{"compound": "orthorhombic ScBeB4", "space_group": "Pbam", "method": "r²SCAN", "bare Drude plasma energy [eV]": 4.76, "lowest principal unscreened plasma frequency [eV]": 3.06, "lowest plasmon excitation energy [eV]": 20.31, "percentage of solar radiation absorbed by an opaque slab [%]": 47, "visible light transmittance of a 10 nm film [%]": 43, "bandwidth of hyperbolic dispersion [eV]": 0.00}
{"compound": "hexagonal NbRuGa", "space_group": "P63/mmc", "method": "r²SCAN", "bare Drude plasma energy [eV]": 5.67, "lowest principal unscreened plasma frequency [eV]": 5.22, "lowest plasmon excitation energy [eV]": 20.66, "−Re(ε)/Im(ε) at a wavelength of 633 nm": 0.08, "percentage of solar radiation absorbed by an opaque slab [%]": 35, "visible light transmittance of a 10 nm film [%]": 15}
{"compound": "tetragonal Mg2AuBi", "space_group": "P4/mmm", "method": "r²SCAN", "bare Drude plasma energy [eV]": 8.15, "lowest principal unscreened plasma frequency [eV]": 7.10, "lowest plasmon excitation energy [eV]": 12.18, "−Re(ε)/Im(ε) at a wavelength of 633 nm": 1.9, "percentage of solar radiation absorbed by an opaque slab [%]": 19, "visible light transmittance of a 10 nm film [%]": 31}
{"compound": "orthorhombic InSn4", "space_group": "Cmmm", "method": "r²SCAN", "bare Drude plasma energy [eV]": 8.72, "lowest principal unscreened plasma frequency [eV]": 8.02, "lowest plasmon excitation energy [eV]": 12.97, "−Re(ε)/Im(ε) at a wavelength of 633 nm": 1.2, "percentage of solar radiation absorbed by an opaque slab [%]": 14, "visible light transmittance of a 10 nm film [%]": 11}
{"compound": "tetragonal NiRu4Ga5", "space_group": "P4/mmm", "method": "r²SCAN", "bare Drude plasma energy [eV]": 5.73, "lowest principal unscreened plasma frequency [eV]": 4.36, "lowest plasmon excitation energy [eV]": 20.26, "percentage of solar radiation absorbed by an opaque slab [%]": 40, "visible light transmittance of a 10 nm film [%]": 38, "bandwidth of hyperbolic dispersion [eV]": 0.00}